With DFT-PBEsol, we obtain for SbAuPdSn (space group P3m1) a room-temperature resistivity of 14.7 uOhm cm.